Simulation summary

r²SCAN+rVV10 predicts that the (100) face of zinc orthoborate [Pnnm] (against: CdTe) has a surface semi-local DFT ionization potential (IP) of 5.48 eV and a surface electron affinity at the semilocal level of 2.09 eV. r²SCAN+rVV10 predicts that the (101) face of NaLiGa<sub>2</sub>Te<sub>4</sub> [I-4] (against: water) (remark: from the mean of two faces 0.6 eV apart) has a surface semi-local DFT ionization potential (IP) of 5.47 eV and a surface electron affinity at the semilocal level of 3.46 eV.